Simulation summary

At the r²SCAN+rVV10 level, monoclinic BiLa₅S₄ (C2/m) shows a states at Fermi level with spin-orbit coupling of 0.53 per eV per atom.